First-principles data

## Cu5Ge [R32]
r2SCAN results
M_tot per f.u.: 0.00 μB

## Ge2LaMnSc [I-4m2]
r2SCAN results
magnetic moment: 0.00 μB/formula unit

## HfMoNbO8Ti [P2]
PBEsol results
remark: another spin order may be lower
net magnetic moment: 2.60 μB/formula unit

## O4Rb4Rh [C2/m]
PBEsol results
remark: another spin order may be lower
total magnetic moment: 3.00 μB per formula unit

## CaO24Pb23 [Amm2]
HSE06+D3 results
net magnetic moment: 0.00 μB/formula unit

## GdSn2 [Cmcm]
v2-sregTM results
remark: other calculations of this phase find no net moment
magnetic moment: 7.09 μB per formula unit

## Ag8Cd15Ga8S32Sn [P1]
r²SCANh results
magnetic moment per formula unit: 0.00 μB

## As2FeNa3 [Ibam]
r2SCAN results
total spin moment: 0.00 μB/formula unit